Simulation summary

## InGaTe (P3m1)
r2SCAN+rVV10 results
formation enthalpy: -0.2 eV per atom

## SnInCuTe3Se (P1)
PET-OMAD-S (machine-learned potential) results
lowest optical-branch frequency at the BZ center (negative for an imaginary mode): 49.53 cm-1

## stannite-type CdCu2GeTe4
DFT-r2SCAN results
lattice parameter along the a axis: 6.183 Å
length of lattice vector c: 11.99 Å
ρ_calc: 5.959 g/cm³
mean nearest-neighbour distance: 2.613 Å
shortest Cu–X distance (X in the first shell): 2.571 Å
maximum distance from Cu to its first-shell neighbors: 2.571 Å
experiment: a = 6.121, c = 11.913 Å (stannite, 300 K), density 6.05 g/cm³ (tetragonal)

## GaBiTeO6 (P312), Pb_Bi center
DFT-HSE06 results
transition level ε(+/0) measured from the VBM: 0.69 eV
transition level ε(+/0) measured down from the CBM: 2.90 eV
transition level ε(0/-) measured from the VBM: 0.84 eV
transition level ε(0/-) measured down from the CBM: 2.74 eV

## Al2B6N5P3 (P3m1), S_P center (site 1 of 3), S doping level: 8.33%
DFT-HSE06 results
calculated widest gap in the density of states around EF: 0.827 eV
calculated energy separation between the highest filled and lowest empty states: 0.000 eV

## Cr2YSi2 (I4/mmm), j: 0.6, double counting: fixed, bands: pbesol, kelvin: 600
PBEsol+DMFT at 600 K with J = 0.6 eV and a fixed double counting results
proportion of states on the magnetic ions at the poorer edge of the DMFT band gap, defined as 0 if the gap is absent or set by a broad band: 0.00 %

## NbRu(110) on an Al4C3(0001) substrate
r2SCAN+rVV10 results
shortest film–substrate distance: 2.29 Å
interfacial dipole energy: 1.36 eV

## W2CoLi2O8 (P-1)
r2SCAN+U results
C11: 229 GPa
C12: 75.4 GPa
C13: 73.6 GPa
C22: 209 GPa
C23: 87.5 GPa
C33: 196 GPa

## Zr4Mg3N7 (R3)
DFT-r2SCAN results
electrical resistivity of a square nanowire 8 nm wide at room temperature (r2SCAN): 75.4 μΩ·cm

## calcite-type VBO3
rVV10 results
formation enthalpy: -2.5 eV per atom

## 3R-ScAgO2, C_O center
r2SCAN with HSE06 band edges results
unpaired-spin count for q = +4: 0.00
unpaired-spin count for q = +3: 1
unpaired-spin count for q = +2: 0.00
unpaired-spin count for q = 0: 2
unpaired-spin count for q = -1: 1
unpaired-spin count for q = -2: 0.00

## Zn4Pd4La3 (C2/m)
DFT-r2SCAN results
ħω_p (intraband, unscreened): 3.86 eV
minimum unscreened plasma energy over polarizations: 3.28 eV
lowest plasmon energy: 11.11 eV
plasmonic quality factor −ε1/ε2 at 633 nm: 0.73
total solar absorptance of an opaque surface: 36 %
visible transmittance T_vis at a film thickness of 10 nm: 37 %